First-principles data

Within DFT (r2SCAN), inverse Heusler Mn2CoSi is found to have a unscreened plasma energy of free electrons of 2.99 eV, a lowest plasmon of 21.09 eV, a sunlight absorbed by an opaque piece of 50 %, a daylight through a 10 nm film of 19 % and a mean interband ε2 from 800 to 2500 nm of 15.
Within DFT-PBEsol, LiK2AgO2 (I4/mmm, tetragonal) is found to have an energy of formation of -1.08 eV per atom.
a RuAs2(001)/CuInS2(101) stack was studied in r2SCAN+rVV10, where its work of separation equals 1.26 J/m², its shortest distance across equals 2.27 Å and its interface dipole equals -0.483 eV.
Within r2SCAN shifted to the HSE06 gap, KBa2AcO4 (P2/m, monoclinic) is found to have a refractive index at 589 nm (at 39° from a) of 1.92, a refractive index at 589 nm (along b) of 1.93 and a refractive index at 589 nm (at 21° from c) of 1.96.